Simulation summary

compound; symmetry; method; result
Pd2AuAl3; P4/mmm; DFT (r2SCAN); "Fermi-level DOS projected onto Pd 4d orbitals (per eV per Pd atom) 0.16; Fermi-level DOS projected onto Au 5d orbitals (per eV per Au atom) 0.061; Fermi-level DOS projected onto Al 3p orbitals (per eV per Al atom) 0.24"
GaRu2Zr; P4/mmm; DFT (r2SCAN); "Fermi-level DOS projected onto Ru 4d orbitals (per eV per Ru atom) 0.51; Fermi-level DOS projected onto Zr 4d orbitals (per eV per Zr atom) 0.36; Fermi-level DOS projected onto Ga 4s orbitals (per eV per Ga atom) 0.015; Fermi-level DOS projected onto Ga 4p orbitals (per eV per Ga atom) 0.22"
Fe4Ni3Pt; Pmma; DFT (r2SCAN); "Fermi-level DOS projected onto Fe 3d orbitals (per eV per Fe atom) 0.70; Fermi-level DOS projected onto Ni 3d orbitals (per eV per Ni atom) 0.42; Fermi-level DOS projected onto Pt 5d orbitals (per eV per Pt atom) 0.22"
La2Zn; C2/m; DFT (r2SCAN); "Fermi-level DOS projected onto La 5d orbitals (per eV per La atom) 1.02; Fermi-level DOS projected onto La 4f orbitals (per eV per La atom) 0.11; Fermi-level DOS projected onto Zn 3d orbitals (per eV per Zn atom) 0.012"
Y3Zn4In2; C2/m; DFT (r2SCAN); "Fermi-level DOS projected onto Y 4d orbitals (per eV per Y atom) 1.11; Fermi-level DOS projected onto Zn 3d orbitals (per eV per Zn atom) 0.014; Fermi-level DOS projected onto In 5s orbitals (per eV per In atom) 0.011; Fermi-level DOS projected onto In 5p orbitals (per eV per In atom) 0.29"
CePd2In4; Pnma; DFT (r2SCAN); "Fermi-level DOS projected onto Ce 5d orbitals (per eV per Ce atom) 0.50; Fermi-level DOS projected onto Ce 4f orbitals (per eV per Ce atom) 0.45; Fermi-level DOS projected onto Pd 4d orbitals (per eV per Pd atom) 0.15; Fermi-level DOS projected onto In 5s orbitals (per eV per In atom) 0.053; Fermi-level DOS projected onto In 5p orbitals (per eV per In atom) 0.27"
chromium monogermanide; Amm2; DFT (r2SCAN); "Fermi-level DOS projected onto Cr 3d orbitals (per eV per Cr atom) 0.70; Fermi-level DOS projected onto Ge 4s orbitals (per eV per Ge atom) 0.037; Fermi-level DOS projected onto Ge 4p orbitals (per eV per Ge atom) 0.33"
Ba5Pd2Ag; I4/mcm; DFT (r2SCAN); "Fermi-level DOS projected onto Ba 5d orbitals (per eV per Ba atom) 0.76; Fermi-level DOS projected onto Pd 4d orbitals (per eV per Pd atom) 0.093; Fermi-level DOS projected onto Ag 4d orbitals (per eV per Ag atom) 0.029"
La6Zn5; Immm; DFT (r2SCAN); "Fermi-level DOS projected onto La 5d orbitals (per eV per La atom) 1.49; Fermi-level DOS projected onto La 4f orbitals (per eV per La atom) 0.12; Fermi-level DOS projected onto Zn 3d orbitals (per eV per Zn atom) 0.022"
Ti3Ru4Al; I4/mmm; DFT (r2SCAN); "Fermi-level DOS projected onto Ti 3d orbitals (per eV per Ti atom) 0.30; Fermi-level DOS projected onto Ru 4d orbitals (per eV per Ru atom) 0.21; Fermi-level DOS projected onto Al 3p orbitals (per eV per Al atom) 0.27"
AuBa8Zn2; C2/m; DFT (r2SCAN); "Fermi-level DOS projected onto Ba 5d orbitals (per eV per Ba atom) 1.09; Fermi-level DOS projected onto Au 5d orbitals (per eV per Au atom) 0.051; Fermi-level DOS projected onto Zn 3d orbitals (per eV per Zn atom) 0.005"
Ba3PtGa3; C2/m; DFT (r2SCAN); "Fermi-level DOS projected onto Ba 5d orbitals (per eV per Ba atom) 0.38; Fermi-level DOS projected onto Pt 5d orbitals (per eV per Pt atom) 0.20; Fermi-level DOS projected onto Ga 4s orbitals (per eV per Ga atom) 0.020; Fermi-level DOS projected onto Ga 4p orbitals (per eV per Ga atom) 0.51"
Co4Hf5Pt; P4/mmm; DFT (r2SCAN); "Fermi-level DOS projected onto Hf 5d orbitals (per eV per Hf atom) 0.66; Fermi-level DOS projected onto Co 3d orbitals (per eV per Co atom) 0.21; Fermi-level DOS projected onto Pt 5d orbitals (per eV per Pt atom) 0.37"
La3OS2; P-3m1; DFT (r2SCAN); "Fermi-level DOS projected onto La 5d orbitals (per eV per La atom) 0.68; Fermi-level DOS projected onto La 4f orbitals (per eV per La atom) 0.18; Fermi-level DOS projected onto O 2p orbitals (per eV per O atom) 0.049; Fermi-level DOS projected onto S 3p orbitals (per eV per S atom) 0.061"
La2MnNi9; Cmmm; DFT (r2SCAN); "Fermi-level DOS projected onto La 5d orbitals (per eV per La atom) 0.32; Fermi-level DOS projected onto La 4f orbitals (per eV per La atom) 0.049; Fermi-level DOS projected onto Mn 3d orbitals (per eV per Mn atom) 0.25; Fermi-level DOS projected onto Ni 3d orbitals (per eV per Ni atom) 0.61"
ScZn4Zr; F-43m; DFT (r2SCAN); "Fermi-level DOS projected onto Sc 3d orbitals (per eV per Sc atom) 1.06; Fermi-level DOS projected onto Zr 4d orbitals (per eV per Zr atom) 1.43; Fermi-level DOS projected onto Zn 3d orbitals (per eV per Zn atom) 0.013"
ScSi3; Cmcm; DFT (r2SCAN); "Fermi-level DOS projected onto Sc 3d orbitals (per eV per Sc atom) 0.44; Fermi-level DOS projected onto Si 3p orbitals (per eV per Si atom) 0.21"
ZrTa3C4; I4/mmm; DFT (r2SCAN); "Fermi-level DOS projected onto Zr 4d orbitals (per eV per Zr atom) 0.33; Fermi-level DOS projected onto Ta 5d orbitals (per eV per Ta atom) 0.43; Fermi-level DOS projected onto C 2p orbitals (per eV per C atom) 0.16"
ordered Mg0.2Zn0.8Ag; P4/mmm; DFT (r2SCAN); "Fermi-level DOS projected onto Ag 4d orbitals (per eV per Ag atom) 0.032; Fermi-level DOS projected onto Zn 3d orbitals (per eV per Zn atom) 0.004"
Hf2ZrAuN; P4/mmm; DFT (r2SCAN); "Fermi-level DOS projected onto Hf 5d orbitals (per eV per Hf atom) 0.72; Fermi-level DOS projected onto Zr 4d orbitals (per eV per Zr atom) 0.78; Fermi-level DOS projected onto Au 5d orbitals (per eV per Au atom) 0.16; Fermi-level DOS projected onto N 2p orbitals (per eV per N atom) 0.052"
Mg2WRh3; P4/mmm; DFT (r2SCAN); "Fermi-level DOS projected onto W 5d orbitals (per eV per W atom) 0.95; Fermi-level DOS projected onto Rh 4d orbitals (per eV per Rh atom) 0.64"
CoIr5; Cmmm; DFT (r2SCAN); "Fermi-level DOS projected onto Co 3d orbitals (per eV per Co atom) 0.72; Fermi-level DOS projected onto Ir 5d orbitals (per eV per Ir atom) 0.75"
GePd3Sn4Sr2; P-4m2; DFT (r2SCAN); "Fermi-level DOS projected onto Sr 4d orbitals (per eV per Sr atom) 0.34; Fermi-level DOS projected onto Pd 4d orbitals (per eV per Pd atom) 0.21; Fermi-level DOS projected onto Sn 5s orbitals (per eV per Sn atom) 0.059; Fermi-level DOS projected onto Sn 5p orbitals (per eV per Sn atom) 0.40; Fermi-level DOS projected onto Ge 4s orbitals (per eV per Ge atom) 0.094; Fermi-level DOS projected onto Ge 4p orbitals (per eV per Ge atom) 0.21"
NbCu; Cmcm; DFT (r2SCAN); "Fermi-level DOS projected onto Nb 4d orbitals (per eV per Nb atom) 0.90; Fermi-level DOS projected onto Cu 3d orbitals (per eV per Cu atom) 0.11"
Mo4Ta3; R-3m; DFT (r2SCAN); "Fermi-level DOS projected onto Ta 5d orbitals (per eV per Ta atom) 0.32; Fermi-level DOS projected onto Mo 4d orbitals (per eV per Mo atom) 0.35"
CaScMg2Au4; R-3m; DFT (r2SCAN); "Fermi-level DOS projected onto Ca 3d orbitals (per eV per Ca atom) 0.55; Fermi-level DOS projected onto Sc 3d orbitals (per eV per Sc atom) 1.35; Fermi-level DOS projected onto Au 5d orbitals (per eV per Au atom) 0.065"
CeO7Si2Yb; C2; r2SCAN+U; "Fermi-level DOS projected onto Ce 5d orbitals (per eV per Ce atom) 0.006; Fermi-level DOS projected onto Ce 4f orbitals (per eV per Ce atom) 4.95; Fermi-level DOS projected onto Yb 5d orbitals (per eV per Yb atom) 0.006; Fermi-level DOS projected onto Yb 4f orbitals (per eV per Yb atom) 4.69; Fermi-level DOS projected onto Si 3p orbitals (per eV per Si atom) 0.004; Fermi-level DOS projected onto O 2p orbitals (per eV per O atom) 0.025"
AgIn3Sr2; Cm; DFT (r2SCAN); "Fermi-level DOS projected onto Sr 4d orbitals (per eV per Sr atom) 0.52; Fermi-level DOS projected onto Ag 4d orbitals (per eV per Ag atom) 0.055; Fermi-level DOS projected onto In 5s orbitals (per eV per In atom) 0.036; Fermi-level DOS projected onto In 5p orbitals (per eV per In atom) 0.53"
Cr8W; I4/mmm; DFT (r2SCAN); "Fermi-level DOS projected onto W 5d orbitals (per eV per W atom) 0.14; Fermi-level DOS projected onto Cr 3d orbitals (per eV per Cr atom) 0.10"
BaLaPtTe3; Cmcm; r2SCAN+rVV10; "Fermi-level DOS projected onto Ba 5d orbitals (per eV per Ba atom) 0.11; Fermi-level DOS projected onto La 5d orbitals (per eV per La atom) 0.24; Fermi-level DOS projected onto La 4f orbitals (per eV per La atom) 0.11; Fermi-level DOS projected onto Pt 5d orbitals (per eV per Pt atom) 0.99; Fermi-level DOS projected onto Te 5s orbitals (per eV per Te atom) 0.010; Fermi-level DOS projected onto Te 5p orbitals (per eV per Te atom) 0.46"
C2NS3Sc6; C2/m; DFT (r2SCAN); "Fermi-level DOS projected onto Sc 3d orbitals (per eV per Sc atom) 0.31; Fermi-level DOS projected onto C 2p orbitals (per eV per C atom) 0.043; Fermi-level DOS projected onto N 2p orbitals (per eV per N atom) 0.028; Fermi-level DOS projected onto S 3p orbitals (per eV per S atom) 0.036"
Al2Au3Ti; P63/mmc; DFT (r2SCAN); "Fermi-level DOS projected onto Ti 3d orbitals (per eV per Ti atom) 1.71; Fermi-level DOS projected onto Au 5d orbitals (per eV per Au atom) 0.098; Fermi-level DOS projected onto Al 3p orbitals (per eV per Al atom) 0.26"